Computed values

formula, symmetry, method, unit cell volume [Å³], number of atoms in the cell, volume per atom [Å³]
BaZnIn₂Ge, Imm2, HSE06, 263.0, 10, 26.30
body-centered cubic nickel, -, CHGNet 0.3.0 (machine-learned potential), 21.61, 2, 10.81